Calculations on SiSSe [#46] with DFT (LDA) (remark: doubtful: it relaxed to a cell whose proportions differ from the given one's by over 8%) yield a lowest zone-centre optic mode frequency (negative when imaginary) of 61.65 cm-1.

With a learned potential, we obtain for a-Ge33Se56.3S10.7 a density (d) of 3.741 g/cc, a number density of atoms of 31.36 atoms/nm³ and a mean coordination number of 2.663.

With r2SCAN with HSE06 band edges, we obtain for the YGa6/Ge (100) interface (remark: this method failed its lab check) an Ec − EF at the interface of 0.35 eV and an EF − Ev at the interface of 0.30 eV.

Calculations on Co2TiIn (10-13) [#194] with DFT (r2SCAN) yield an E_vac − EF of 4.20 eV.

Calculations on TcCuAl2 [#123] with DFT (r2SCAN) yield a G-modulus of 107 GPa and a Young modulus of 267 GPa.

Calculations on Cs2NbBr4F2 [#12] with r2SCAN+rVV10 yield a Vzz(Cs) of -1.88 ×10²¹ V/m², a Cs-site field-gradient asymmetry parameter of 0.70, a modulus of the cesium nuclear quadrupole coupling e²Qq/h of 0.156 MHz, a frequency of the uppermost Cs NQR line of 0.032 MHz, a Vzz(Nb) of -5.44 ×10²¹ V/m² and a Nb-site field-gradient asymmetry parameter of 0.13.

Calculations on Ba2AgZn3 [#69] with DFT (r2SCAN) yield a volume-normalized absorption cross section of a small nanosphere in water (400–700 nm) of 42 μm²/μm³ and a volume-normalized absorption cross section of a small nanosphere in water (700–1350 nm) of 5.6 μm²/μm³.

With r2SCAN+rVV10, we obtain for P6/mmm MgB2(10-11) on P42/mnm MgF2(100) (remark: this method failed a lab check: work of separation) a W_sep of 0.46 J/m².

Calculations on YHfPt [#62] with DFT (r2SCAN) yield a mean interband ε″ (800–2500 nm) of 26.

With r2SCAN with HSE06 band edges, we obtain for Cl_O in zirconium germanate [#88] (at the allowed chemical potentials that minimize its formation energy) a formation energy with the Fermi level at midgap of 2.20 eV.

With DFT (r2SCAN), we obtain for CaRhZn2Ga [#44] a resistivity × MFP, worst axis of 15.9 ×10⁻¹⁶ Ω m².

Calculations on tetravanadium heptoxide (214) [#2] with DFT (r2SCAN) yield an E_vac − EF of 5.00 eV.